According to r2SCAN+rVV10, the niobium diselenide/single-layer bismuth oxyiodide contact has a unrelaxed work of separation of 0.241 J/m², a spacing of 3.56 Å, a work function of the contact of 5.78 eV and a change of vacuum level on adding the sheet of -0.141 eV.
According to r2SCAN+rVV10, the titanium carbide (100)/single-layer hafnium disulfide contact has a unrelaxed work of separation of 0.548 J/m², a spacing of 2.849 Å, a work function of the contact of 4.658 eV and a change of vacuum level on adding the sheet of 0.432 eV.
At the r2SCAN+rVV10 level, the palladium (100)/single-layer molybdenum diselenide contact shows a unrelaxed work of separation of 1.41 J/m², a spacing of 2.31 Å, a work function of the contact of 5.17 eV and a change of vacuum level on adding the sheet of -0.404 eV.
According to r2SCAN+rVV10, monolayer SnSe2 on Ti2CCl2 has a unrelaxed work of separation of 0.234 J/m², a spacing of 3.424 Å, a work function of the contact of 4.626 eV and a change of vacuum level on adding the sheet of 0.627 eV.
At the r2SCAN+rVV10 level, the hafnium (10-10)/single-layer tin monoxide contact (remark: the sheet didn't stay whole) shows a unrelaxed work of separation of 3.552 J/m², a spacing of 2.039 Å, a work function of the contact of 3.985 eV and a change of vacuum level on adding the sheet of -0.145 eV.
According to r2SCAN+rVV10, the palladium ditelluride/single-layer lead iodide contact has a unrelaxed work of separation of 0.195 J/m², a spacing of 3.66 Å, a work function of the contact of 4.80 eV and a change of vacuum level on adding the sheet of -0.138 eV.
At the r2SCAN+rVV10 level, the zirconium silicon sulfide/single-layer titanium trisulfide contact shows a unrelaxed work of separation of 0.344 J/m², a spacing of 3.14 Å, a work function of the contact of 4.84 eV and a change of vacuum level on adding the sheet of 0.198 eV.
At the r2SCAN+rVV10 level, the titanium disulfide/single-layer gallium(II) sulfide contact shows a unrelaxed work of separation of 0.236 J/m², a spacing of 3.347 Å, a work function of the contact of 6.002 eV and a change of vacuum level on adding the sheet of -0.190 eV.
According to r2SCAN+rVV10, the chromium (110)/single-layer gallium selenide contact has a unrelaxed work of separation of 1.352 J/m², a spacing of 2.293 Å, a work function of the contact of 5.037 eV and a change of vacuum level on adding the sheet of -0.763 eV.
According to r2SCAN+rVV10, monolayer α-In2Se3 (tetrahedral In down) on Ru(11-20) (remark: the sheet didn't stay whole) has a unrelaxed work of separation of 4.807 J/m², a spacing of 1.418 Å, a work function of the contact of 4.453 eV and a change of vacuum level on adding the sheet of 0.636 eV.
According to r2SCAN+rVV10, the tin (101)/single-layer tin monosulfide contact has a unrelaxed work of separation of 0.475 J/m², a spacing of 3.075 Å, a work function of the contact of 4.198 eV and a change of vacuum level on adding the sheet of -0.173 eV.
At the r2SCAN+rVV10 level, the titanium disulfide/single-layer gallium selenide contact shows a unrelaxed work of separation of 0.239 J/m², a spacing of 3.403 Å, a work function of the contact of 5.983 eV and a change of vacuum level on adding the sheet of -0.272 eV.
According to r2SCAN+rVV10, the gold (100)/single-layer palladium diselenide contact has a unrelaxed work of separation of 0.983 J/m², a spacing of 2.444 Å, a work function of the contact of 5.166 eV and a change of vacuum level on adding the sheet of -0.589 eV.
According to r2SCAN+rVV10, monolayer MoSSe (Se side down) on Ca2N has a unrelaxed work of separation of 1.18 J/m², a spacing of 2.71 Å, a work function of the contact of 3.56 eV and a change of vacuum level on adding the sheet of 1.26 eV.
According to r2SCAN+rVV10, the Td-MoTe2/single-layer molybdenum diselenide contact has a unrelaxed work of separation of 0.274 J/m², a spacing of 3.50 Å, a work function of the contact of 4.72 eV and a change of vacuum level on adding the sheet of 0.0614 eV.
At the r2SCAN+rVV10 level, the rhenium (10-10)/single-layer germanium selenide contact (remark: the sheet didn't stay whole) shows a unrelaxed work of separation of 3.98 J/m², a spacing of 1.83 Å, a work function of the contact of 4.81 eV and a change of vacuum level on adding the sheet of -0.519 eV.